First-principles data

BaMg3Rh (Pm-3m) / r²SCAN / unscreened Drude ħω_p: 4.07 eV / lowest plasmon energy: 9.46 eV / total solar absorptance of an opaque surface: 54 % / luminous transmittance of a 10 nm thick film: 32 % / mean ε2 over 800–2500 nm (interband only, no Drude term): 5.9